r2SCAN run on PuULa2N4 (P2/m, no. 10) finished: formation energy from the elements = -1.60 eV/atom
r2SCAN run on NiSbAs (Pmn21) finished: formation energy from the elements = -0.23 eV/atom
HSE06 run on BiPbO2F (P21/m, no. 11) finished: formation energy from the elements = -1.48 eV/atom
LAK run on PdH (Fm-3m) finished: formation energy from the elements = -0.04 eV/atom
r2SCAN run on NpBa2TlO6 (C2/m, no. 12) finished: formation energy from the elements = -2.67 eV/atom
HSE06 run on NbTaC (Fmmm, no. 69) finished: formation energy from the elements = -0.23 eV/atom
r²SCAN+rVV10 run on copper aluminum ditelluride (CuAlTe2) (Pm, no. 6) finished: formation energy from the elements = -0.34 eV/atom
N12 run on Rh3FeCa2 (R-3m, no. 166) (remark: not the ground state; doubtful: it includes the strain energy of another functional's geometry) finished: formation energy from the elements = -0.20 eV/atom
r2SCAN run on Os2TiAl (P4/mmm) finished: formation energy from the elements = -0.65 eV/atom
r2SCAN run on TaPt2Cu (Pmmn) finished: formation energy from the elements = -0.64 eV/atom
r2SCAN run on Ga4Zr4TiHf (P4/m, no. 83) finished: formation energy from the elements = -0.61 eV/atom
r²SCAN+rVV10 run on HfGeCl6 (R-3, no. 148) finished: formation energy from the elements = -1.68 eV/atom